DFT results

AcB$_2$CeO$_6$ [No. 15] | HSE | size of the largest magnetic moment inside any cerium atomic sphere 0.94 μ_B
V3SeBr7 [Cm] | HSE | size of the largest magnetic moment inside any vanadium atomic sphere 1.87 μ_B
AlB$_2$FeO$_6$ [No. 148] | HSE | size of the largest magnetic moment inside any iron atomic sphere 4.13 μ_B
Rb$_2$CuCl$_4$·2H$_2$O [No. 136] | HSE | size of the largest magnetic moment inside any copper atomic sphere 0.74 μ_B
ferroaxinite (Al$_2$BCa$_2$FeHO$_{16}$Si$_4$) | HSE | size of the largest magnetic moment inside any iron atomic sphere 3.41 μ_B
CrO$_7$P$_2$ [No. 2] | HSE | size of the largest magnetic moment inside any chromium atomic sphere 2.41 μ_B
NRa [No. 12] | HSE | size of the largest magnetic moment inside any nitrogen atomic sphere 0.25 μ_B
BaF$_8$HgRb$_2$ [No. 10] | HSE | size of the largest magnetic moment inside any mercury atomic sphere 0.56 μ_B | size of the largest magnetic moment inside any fluorine atomic sphere 0.25 μ_B